First-principles data

Within r2SCAN+rVV10, YMnTe3 (Cmcm) is found to have a cell volume of 547.2 Å³ and a number of formula units Z of 4.

KBaMgF5 (P4/nmm) was studied in r2SCAN+rVV10, where its volume of the unit cell (Z = 2) equals 232.6 Å³.

Ba2TmGaSe5 (Cmc21) was studied in r2SCAN, where its cell volume (36 atoms) equals 1057 Å³.

Within HSE06, ZnAgSb (P4/nmm) is found to have a volume of the conventional unit cell (6 atoms) of 124.8 Å³.

Rb2ZnGeSe4 (I-42m) was studied in PBEsol, where its unit cell volume equals 436.2 Å³ and its number of atoms in the cell equals 16.

V6AlIn (Pm-3) was studied in PBE, where its unit cell volume equals 117.2 Å³, its number of formula units Z equals 1 and its volume per atom equals 14.65 Å³.

Within MS0, TiTa2Mo (F-43m) is found to have a cell volume V (Z = 4) of 266.7 Å³.

Within PBE, In2ScAlO4 (P-3m1) is found to have a volume of the conventional unit cell of 107.7 Å³, a number of formula units Z of 1 and a volume per atom of 13.46 Å³.

Within r2SCANh, wurtzite zinc selenide is found to have a volume of the conventional unit cell (Z = 2) of 91.04 Å³.

Within PBEsol, NiAg3Cu2Al8 (Pm) is found to have a unit cell volume of 207.3 Å³, a number of atoms in the cell of 14 and a volume per atom of 14.81 Å³.

Within r2SCAN, NbSi (Cmcm) is found to have a cell volume of 122.7 Å³ and a number of formula units Z of 4.

Hg4Te3Se (P-43m) was studied in PBEsol, where its unit cell volume (8 atoms) equals 264.7 Å³.

Within rVV10, ZrTiS2Se2 (Cm) is found to have a conventional cell volume of 555.3 Å³ and a number of formula units Z of 4.

Sn2Si5Ge (Pm) was studied in HSE06, where its volume of the conventional unit cell equals 190.6 Å³, its number of formula units Z equals 1 and its volume per atom equals 23.83 Å³.

Within PBE, Nb6GaPb (Pm-3) is found to have a volume of the unit cell of 146.5 Å³ and a number of formula units Z of 1.

NaTaO2 (P6_3/mmc) was studied in r2SCAN, where its unit cell volume equals 86.64 Å³ and its number of formula units Z equals 2.

Au2HgSiSSe3 (Cm) was studied in PET-OMAD-S (machine-learned potential), where its unit cell volume (Z = 2) equals 375.9 Å³.

Within r2SCAN, Ca3HgO4 (R-3) is found to have a conventional cell volume (hexagonal axes, 168 atoms) of 2334 Å³.

Within revPBE+D3, δ-CsPbI3 (Pnma) is found to have a cell volume of 898.8 Å³ and a number of formula units Z of 4.

Within r2SCAN+U+rVV10, CsCrWCl6 (Cm) is found to have a unit cell volume of 544.9 Å³ and a number of atoms in the cell of 18.

CsBaInTe3 (Cmcm) was studied in r2SCAN, where its unit cell volume equals 1108 Å³ and its number of formula units Z equals 4.

Within r2SCAN+rVV10, CaF2-type nickel disilicide is found to have a unit cell volume (Z = 4) of 155.6 Å³.

Within GFN1-xTB (tight binding), Al5P4As (Imm2) is found to have a cell volume of 429.1 Å³ and a number of formula units Z of 2.

Within r2SCAN, Ir2PdGe (P2_1/m) is found to have a unit cell volume (Z = 18) of 1053 Å³.